DFT results

compound, case, functional, remark, unpaired-spin count for q = +4, unpaired-spin count for q = +2, unpaired-spin count for q = 0, unpaired-spin count for q = -1, unpaired-spin count for q = -2
monoclinic Sr2SiO4, "C substituting for O, 4e (0.35, 0.23, 0.82)", r2SCAN with HSE06 band edges, further charges may be stable, 0.00, 2, 2, 1, 0.00